1. TiZr2Si (R-3m): SevenNet-l3i5 (machine-learned potential) (remark: not the ground state) unit cell volume (hexagonal axes) 221.3 Å³, number of formula units Z 3, volume per atom 18.44 Å³
2. HoN (Fm-3m): r2SCAN+D4 unit cell volume 113.3 Å³, number of formula units Z 4
3. MgSnO2 (#74): r2SCAN+D3(BJ) cell volume V (Z = 4) 260.5 Å³
4. Ti2Ni (I4/mcm): DFT (PBEsol) unit cell volume (Z = 4) 172.3 Å³
5. Y3AlC (Pm-3m): r2SCAN+rVV10 unit-cell volume 115.9 Å³, number of formula units Z 1
6. FeSi-type PdGa: RPBE cell volume (8 atoms) 125.4 Å³, volume per atom 15.68 Å³
7. Ga3Al2N2P3 (Cm): SevenNet-0 (machine-learned potential) unit cell volume 339.7 Å³, number of formula units Z 2
8. Ti2Pt3Ag (#47): DFT (r2SCAN) cell volume 1221 Å³, number of atoms in the cell 78
9. Pb2HgSeTe2 (#44): r2SCAN+SOC unit-cell volume 369.9 Å³, number of atoms in the cell 12
10. LaSc3O6 (Imm2): DFT (r2SCAN) volume of the unit cell 251.8 Å³, number of formula units Z 2, volume per atom 12.59 Å³
11. Sc3Cu4Ga4 (#71): DFT (r2SCAN) unit cell volume 352.4 Å³, number of atoms in the cell 22
12. UNpO6 (#69): DFT (r2SCAN) unit-cell volume 578.9 Å³, number of atoms in the cell 32
13. Ru2Ag3Cu3 (#12): MACE-MPA-0 (machine-learned potential) cell volume V (16 atoms) 236.8 Å³, volume per atom 14.80 Å³
14. NbTiCN (#187): optB88-vdW unit cell volume (Z = 2) 87.85 Å³
15. Pd2CuSn4 (#166): WC volume of the conventional unit cell (hexagonal axes) 438.5 Å³, number of formula units Z 3
16. Sb4P3I3 (#6): WC volume of the unit cell (20 atoms) 585.8 Å³, volume per atom 29.29 Å³
17. K2Os2O3F9 (#146): r2SCAN+rVV10 unit cell volume (hexagonal axes, 48 atoms) 673.0 Å³, volume per atom 14.02 Å³
18. Mg2NiO4 (Cmmm): DFT (r2SCAN) unit cell volume (14 atoms) 139.3 Å³
19. K4BaU3O12 (#148): r2SCAN+rVV10 cell volume (hexagonal axes, Z = 3) 1002 Å³
20. face-centered cubic strontium: rVV10 cell volume V (4 atoms) 209.9 Å³
21. zircon-type YAsO4 (I41/amd): DFT (r2SCAN) cell volume 314.4 Å³, number of formula units Z 4
22. Hf4O (#164): DFT (PBEsol) volume of the unit cell (Z = 1) 89.25 Å³
23. RuNbO4 (#60): DFT (r2SCAN) cell volume 264.0 Å³, number of formula units Z 4
24. BaLaAuS3 (#63): r2SCAN+rVV10 unit cell volume (24 atoms) 613.7 Å³, volume per atom 25.57 Å³